r2SCAN+rVV10 predicts that HgSO4 (space group Pmn21) has a cell volume V (Z = 2) of 150.7 Å³.
DFT-LDA predicts that monoclinic indium monoselenide has a volume of the conventional unit cell (Z = 4) of 197.9 Å³.